| formula | symmetry | functional | remark | result |
|---|---|---|---|---|
| monoclinic TeSe | P2 | PBE+D3(BJ) | - | cell volume V 168.4 Å³; number of atoms in the cell 6 |
| rhombohedral Fe2RuMn3Ni2 | R3m | DFT-r2SCAN | doubtful | unit-cell volume (hexagonal axes, 24 atoms) 309.1 Å³ |
| rhombohedral HfSeH2 | R3m | PET-OMAD-S (machine-learned potential) | - | cell volume V (hexagonal axes, Z = 3) 139.1 Å³ |
| C16H12MnN8 | C2/c | r²SCAN+rVV10 | - | conventional cell volume 1638 Å³; number of formula units Z 4; volume per atom 11.07 Å³ |
| A15 Cr3Ga | Pm-3n | SCAN | - | conventional cell volume (8 atoms) 112.3 Å³ |
| IrPt4 | I4/m | DFT (LDA) | - | cell volume V (Z = 2) 145.1 Å³ |
| Si20S39 | P1 | r²SCAN+rVV10 | - | unit cell volume 1284 Å³; number of formula units Z 1; volume per atom 21.76 Å³ |
| bridgmanite (MgSiO3) | Pnma | DFT (LDA) | - | unit cell volume (20 atoms) 159.4 Å³; volume per atom 7.971 Å³ |
| Ti4MnIr | P4/mmm | MACE-MPA-0 (machine-learned potential) | - | volume of the unit cell 89.38 Å³; number of atoms in the cell 6 |
| orthorhombic Ti2MoAl3 | Cmmm | r²SCAN+SOC | - | volume of the unit cell (12 atoms) 187.2 Å³ |
| orthorhombic Nb2S5 | Pmmn | DFT-r2SCAN | - | unit cell volume (14 atoms) 408.2 Å³; volume per atom 29.15 Å³ |
| Cs2SnBrCl3I2 | Aem2 | DFT-HSE06 | - | unit cell volume 1438 Å³; number of formula units Z 4 |
| trigonal PrCoIrO6 | P312 | r²SCAN+U | - | volume of the unit cell (9 atoms) 113.8 Å³ |
| tetragonal FePd2Pt6 | P42/mnm | DFT-r2SCAN | - | unit cell volume 268.0 Å³; number of formula units Z 2 |
| tetragonal BaFCl | P4/nmm | DFT-PBEsol | - | unit cell volume (Z = 2) 135.2 Å³; volume per atom 22.53 Å³ |
| Mg3Cd2HgS6 | P3m1 | DFT-PBEsol | - | unit cell volume (12 atoms) 285.4 Å³; volume per atom 23.78 Å³ |